Computed values

Formula  Symmetry  Method  Result
Cd6Se5Te  #164  PBEsol  cell volume V (Z = 1) 277.6 Å³
orthorhombic LiCuVO4  -  r2SCAN+U  cell volume V 284.2 Å³; number of formula units Z 4
Na4Fe3ZnAs4  Pmm2  PBE  cell volume V 228.0 Å³; number of atoms in the cell 12
Ta2SnB  #194  r2SCAN  cell volume V 129.2 Å³; number of formula units Z 2; volume per atom 16.15 Å³
LiCaCuSn2Te4  #160  HSE06  cell volume V (hexagonal axes, Z = 3) 776.2 Å³
InAl3P4  #8  r2SCAN+D4  cell volume V 343.3 Å³; number of formula units Z 2; volume per atom 21.46 Å³
LaScGe  #139  r2SCAN  cell volume V 312.8 Å³; number of formula units Z 4
KNaMg2P2  #99  PBEsol  cell volume V 137.8 Å³; number of formula units Z 1; volume per atom 22.96 Å³
Hg3SSeTe  Cm  PBEsol  cell volume V 352.3 Å³; number of atoms in the cell 12
Zr4PbC2Se  #187  r2SCAN+rVV10  cell volume V (8 atoms) 139.6 Å³; volume per atom 17.45 Å³
Mn2Co4AlGe  #123  PET-OMat-S (machine-learned potential)  cell volume V (8 atoms) 93.13 Å³
AgZnTe2  #122  PBEsol  cell volume V (Z = 4) 461.0 Å³
LiNbO2  #156  PBE  cell volume V 163.4 Å³; number of formula units Z 4; volume per atom 10.21 Å³
BaZnSbF  #129  r2SCAN  cell volume V (8 atoms) 193.6 Å³
Fe2RhPd  #123  r2SCAN  cell volume V 54.52 Å³; number of formula units Z 1; volume per atom 13.63 Å³
Li4Pb2SnGeS4Se4  #3  PET-OMat-S (machine-learned potential)  cell volume V 381.5 Å³; number of atoms in the cell 16